Simulation summary

Within DFT (PBE), LiCa2Pd in Fm-3m is found to have a volume of the unit cell of 392.5 Å³ and a number of formula units Z of 4.

Mo$_2$VTe$_6$ in C2/m was studied in r2SCAN+rVV10, where its volume of the unit cell equals 474.0 Å³ and its number of atoms in the cell equals 18.

Within hybrid DFT (HSE06), W$_2$CSi in Imm2 is found to have a volume of the unit cell (Z = 2) of 100.9 Å³.

U$_2$GeSe in C2/c was studied in r2SCAN+D4, where its volume of the unit cell equals 404.8 Å³ and its number of atoms in the cell equals 16.

Within DFT (r2SCAN), ScRhIr$_2$B$_2$ in Cmmm is found to have a volume of the unit cell (12 atoms) of 152.9 Å³.

ScLuIn$_2$O$_6$ in P-3m1 was studied in MACE-MPA-0 (machine-learned potential), where its volume of the unit cell (Z = 1) equals 136.7 Å³.

NaAg$_3$Li$_2$Sb$_2$ in P3m1 was studied in hybrid DFT (HSE06), where its volume of the unit cell (8 atoms) equals 169.7 Å³.

Within r2SCAN+D4, SO3 in P21/c is found to have a volume of the unit cell (16 atoms) of 208.0 Å³.